{"formula": "fcc Cu(100)/α-CdP₂(010) junction, lattice match 3", "xc": "r2SCAN+rVV10", "minimum atom–atom distance between film and substrate [Å]": 2.26, "interface dipole barrier [eV]": 0.872}
{"formula": "orthorhombic V₃B₄(001)/tetragonal NbP(001) junction", "xc": "r2SCAN+rVV10", "minimum atom–atom distance between film and substrate [Å]": 2.35}
{"formula": "C2/m Ni3Sn4(100) on Fd-3m YPt2(100)", "xc": "r2SCAN+rVV10", "minimum atom–atom distance between film and substrate [Å]": 2.47}
{"formula": "hexagonal Zr₅Ge₃(101̄0)/trigonal Cs₂PtC₂(101̄0) junction", "xc": "r2SCAN+rVV10", "minimum atom–atom distance between film and substrate [Å]": 3.70, "interface dipole barrier [eV]": 2.62}
{"formula": "perovskite KMgH₃(100)/rock-salt LiF(100) junction", "xc": "r2SCAN+rVV10", "minimum atom–atom distance between film and substrate [Å]": 1.96}
{"formula": "P6/mmm YGa2(10-11) on P21/c As2S3(010)", "xc": "r2SCAN+rVV10", "minimum atom–atom distance between film and substrate [Å]": 2.36, "interface dipole barrier [eV]": -0.62}
{"formula": "orthorhombic Cu₂GeTe₃(010)/zinc-blende AlSb(100) junction, lattice match 2", "xc": "r2SCAN+rVV10", "minimum atom–atom distance between film and substrate [Å]": 2.58, "interface dipole barrier [eV]": -0.203}
{"formula": "Fd-3m PrPt2(111) on P-1 Mg2V2O7(001)", "xc": "r2SCAN+rVV10", "minimum atom–atom distance between film and substrate [Å]": 2.29, "interface dipole barrier [eV]": -0.82}
{"formula": "Pm-3n Nb3Au(110) on R-3m NaInSe2(01-12)", "xc": "r2SCAN+rVV10", "minimum atom–atom distance between film and substrate [Å]": 2.57, "interface dipole barrier [eV]": -0.411}
{"formula": "hexagonal Zr₅Si₃(101̄0)/cubic CdTe(110) junction", "xc": "r2SCAN+rVV10", "minimum atom–atom distance between film and substrate [Å]": 2.86, "interface dipole barrier [eV]": -0.80}
{"formula": "tetragonal Ba₂CaWO₆(001)/cubic Si(100) junction, lattice match 2", "xc": "r2SCAN+rVV10", "minimum atom–atom distance between film and substrate [Å]": 1.69, "interface dipole barrier [eV]": -3.61}
{"formula": "Fm-3m PtSn2(111) on Fm-3m K2SnCl6(111)", "xc": "r2SCAN+rVV10", "minimum atom–atom distance between film and substrate [Å]": 3.30, "interface dipole barrier [eV]": -0.04}
{"formula": "orthorhombic Hf₃AlN(001)/PbFCl-type NdOCl(001) junction", "xc": "r2SCAN+rVV10", "minimum atom–atom distance between film and substrate [Å]": 2.61, "interface dipole barrier [eV]": 0.29}
{"formula": "Cmc21 Bi2SiO5(100) on C2/c BiO2(100)", "xc": "r2SCAN+rVV10", "minimum atom–atom distance between film and substrate [Å]": 2.21}
{"formula": "cubic Pd₁₆S₇(110)/orthorhombic ThSe₂(100) junction", "xc": "r2SCAN+rVV10", "minimum atom–atom distance between film and substrate [Å]": 2.36}
{"formula": "cubic AlAs(100)/zinc-blende BeTe(100) junction, lattice match 2", "xc": "r2SCAN+rVV10", "d_min across the interface [Å]": 2.25}
{"formula": "cubic LaSn₃(100)/rhombohedral BaSnF₆(011̄2) junction", "xc": "r2SCAN+rVV10", "minimum atom–atom distance between film and substrate [Å]": 2.27, "interface dipole barrier [eV]": -0.811}
{"formula": "rhombohedral Sb(011̄5)/monoclinic Cu₂SiSe₃(010) junction", "xc": "r2SCAN+rVV10", "minimum atom–atom distance between film and substrate [Å]": 2.68, "interface dipole barrier [eV]": -0.75}
{"formula": "Fd-3m YPt2(110) on Cmc21 ZrGeTe4(010)", "xc": "r2SCAN+rVV10", "minimum atom–atom distance between film and substrate [Å]": 2.55, "interface dipole barrier [eV]": 0.124}
{"formula": "Pbcn W2C(010) on Pnnm FeSe2(010)", "xc": "r2SCAN+rVV10", "minimum atom–atom distance between film and substrate [Å]": 2.25, "interface dipole barrier [eV]": -0.04}
{"formula": "P41212 SiO2(100) on F-43m GaAs(110)", "xc": "r2SCAN+rVV10", "minimum atom–atom distance between film and substrate [Å]": 1.83}
{"formula": "hexagonal MoN(101̄0)/cubic ZnGa₂O₄(100) junction", "xc": "r2SCAN+rVV10", "minimum atom–atom distance between film and substrate [Å]": 1.98, "interface dipole barrier [eV]": -0.854}
{"formula": "monoclinic MoO₂(101̄)/zinc-blende AlSb(110) junction", "xc": "r2SCAN+rVV10", "minimum atom–atom distance between film and substrate [Å]": 1.73, "interface dipole barrier [eV]": 0.31}
{"formula": "TaN(112̄0) [P6̄2m]/tetragonal Sr₃Ti₂O₇(001) junction", "xc": "r2SCAN+rVV10", "minimum atom–atom distance between film and substrate [Å]": 2.75}